- Hf5Zn (P-62m): HSE06 frequency of the lowest Γ-point optical mode (negative values denote imaginary frequencies) 56.48 cm^-1
- PbGe7 (Pmm2): PBEsol (remark: metallic, and in good metals electrons carry most of the heat; the lattice part leaves out scattering by electrons, so may be too high) frequency of the lowest Γ-point optical mode (negative values denote imaginary frequencies) 38.51 cm^-1, direction-averaged lattice contribution to the thermal conductivity at room temperature 10.98 W/(m K), mean κ_lat of the monoisotopic crystal at room temperature 11.46 W/(m K)
- RuRhInSn (F-43m): HISS frequency of the lowest Γ-point optical mode (negative values denote imaginary frequencies) 167.6 cm^-1
- In4PAs2Sb (R3m): MACE-MPA-0 (machine-learned potential) frequency of the lowest Γ-point optical mode (negative values denote imaginary frequencies) 29.42 cm^-1
- L12 Fe3Ge, -3% uniaxial strain along [111], other dimensions held: PBEsol frequency of the lowest Γ-point optical mode (negative values denote imaginary frequencies) 182.1 cm^-1
- SrCuP (P63/mmc), on the lattice of BaCuP: r2SCAN frequency of the lowest Γ-point optical mode (negative values denote imaginary frequencies) 73.13 cm^-1
- LiSrBi (P63/mmc): SevenNet-l3i5+D3(BJ) (machine-learned potential) frequency of the lowest Γ-point optical mode (negative values denote imaginary frequencies) -30.20 cm^-1
- Sc3HfZr2Ni6 (C2/m), +2% biaxial strain in the (001) plane: r2SCAN frequency of the lowest Γ-point optical mode (negative values denote imaginary frequencies) -43.16 cm^-1
- CrPt2Ni2 (C2/m), on the lattice of WPt2Ni2: PBEsol frequency of the lowest Γ-point optical mode (negative values denote imaginary frequencies) 122.5 cm^-1
- Cu2HgGeSTe2Se (Cm): PBEsol frequency of the lowest Γ-point optical mode (negative values denote imaginary frequencies) 30.09 cm^-1
- GeSn2S6 (R-3): r2SCAN+D3(BJ) frequency of the lowest Γ-point optical mode (negative values denote imaginary frequencies) 73.86 cm^-1
- YNi2Zn4 (I4/mmm): PBEsol frequency of the lowest Γ-point optical mode (negative values denote imaginary frequencies) 102.2 cm^-1, basal-plane resistivity due to electron-phonon scattering at room temperature 13.45 μΩ cm, phonon-induced electrical resistivity in the c direction at room temperature 21.05 μΩ cm, λe-ph 0.243, electron mean free path λ (300 K) 8.894 nm